DFT results

Formula	Space group	System	Functional	Remark	Energetically favoured charge state throughout the gap [e]
α-Ge	-	complex of a substitutional arsenic dopant and a substitutional nitrogen dopant	HSE	shallow levels aren't counted	0
wurtzite GaN	P63mc	interstitial Li	HSE	shallow levels aren't counted	1
argutite (GeO2)	-	complex of silicon substituting for germanium and a hydrogen interstitial defect	HSE	shallow levels aren't counted	1